DFT results

With PBEsol, we obtain for ordered Mg0.5Hg0.5Se (space group P-4m2, No. 115) (ε_biax = +3.6% in the (001) plane, all other strains zero) (remark: without LO-TO splitting) a highest-frequency Γ mode without LO–TO splitting of 242 cm^-1. With MACE-MPA-0 (machine-learned potential), we obtain for Pu (space group Fddd, No. 70) (+3.6% (010) biaxial strain) (remark: without LO-TO splitting) a highest-frequency Γ mode without LO–TO splitting of 149 cm^-1. With PBEsol, we obtain for Ba4Sr4Ca5 (space group I4/m, No. 87) (remark: without LO-TO splitting) a highest-frequency Γ mode without LO–TO splitting of 124 cm^-1. Calculations on RbCo2P2 (space group I4/mmm, No. 139) with PBEsol (remark: without LO-TO splitting) yield a highest-frequency Γ mode without LO–TO splitting of 403 cm^-1. With r2SCAN, we obtain for Cu2CdGeSe2S2 (space group P1, No. 1) (remark: without LO-TO splitting) a highest-frequency Γ mode without LO–TO splitting of 339 cm^-1. Calculations on MgAsS3 (space group C2/m, No. 12) with r²SCAN+rVV10 (remark: without LO-TO splitting) yield a highest-frequency Γ mode without LO–TO splitting of 432 cm^-1. With HSE12s, we obtain for RuPt3Al4 (space group P4/mmm, No. 123) (remark: without LO-TO splitting) a highest-frequency Γ mode without LO–TO splitting of 394 cm^-1. With PBEsol, we obtain for BiAlO3 (space group P4mm, No. 99) (remark: without LO-TO splitting) a highest-frequency Γ mode without LO–TO splitting of 681 cm^-1. With HSE06+D3(BJ), we obtain for N3SO2F (space group Cc, No. 9) (pressure: 1.5 GPa) (remark: without LO-TO splitting) a highest-frequency Γ mode without LO–TO splitting of 2366 cm^-1. With PET-OMat-S (machine-learned potential), we obtain for SrAg2AlSe4 (space group I222, No. 23) (remark: without LO-TO splitting) a highest-frequency Γ mode without LO–TO splitting of 335 cm^-1. Calculations on TiRuSi (space group Pnma, No. 62) with r2SCAN (remark: without LO-TO splitting) yield a highest-frequency Γ mode without LO–TO splitting of 437 cm^-1. Calculations on C6H4CuN6O2 (space group P21/m, No. 11) with r²SCAN+rVV10 (remark: without LO-TO splitting) yield a highest-frequency Γ mode without LO–TO splitting of 3244 cm^-1.